First-principles data

| formula | space group | case | theory | formation energy ΔEf with the Fermi level at the center of the bandgap [eV] |
|---|---|---|---|---|
| chalcopyrite zinc germanium arsenide | I4̄2d, tetragonal | arsenic antisite on the germanium site (AsGe), under the most favorable growth conditions for the defect | r²SCAN with HSE06 band edges | 0.79 |